Simulation summary

According to r2SCAN, orthorhombic intermetallic Nb2CoIrNi8 [Pmn21, no. 31] (periodic 2/2 multilayer) has a mean distance from Co to its 16 nearest neighbours of 2.755 Å.